Computed values

Task: estimate the r2SCAN+SOC result for neutral H_i in intermetallic Ti3Ga (Pm-3n, no. 223) (simulation box of 32 atoms).
Answer: DOS within ~0.4 eV of EF 1.222 states/eV per atom

Q: What does r2SCAN meta-GGA give for intermetallic Ca4Zn3 (R-3m, no. 166)?
A: The average Ca Bader charge is 1.24 e and the average Zn Bader charge is -1.66 e.

Q: What does r2SCAN meta-GGA give for lanthanum ruthenium aluminum germanide (LaRuAl4Ge2) (P4/mmm, no. 123)?
A: The reflectance (λ = 450 nm) is 52 %, the reflectance (λ = 550 nm) is 53 %, the reflectance (λ = 633 nm) is 55 % and the reflectance (λ = 650 nm) is 56 %.

Q: What does HSE06 hybrid DFT give for F20In3N2O2Sc3 (P-1, no. 2)?
A: The theoretical min. direct gap is 4.65 eV.